{"compound": "Bi2WO6", "space_group": "P212121", "system": "(101) surface, slab: large", "method": "the study of adsorption in HSE06 (starting from r2SCAN's structures)", "OH adsorption energy (HSE06) [eV]": 1.59}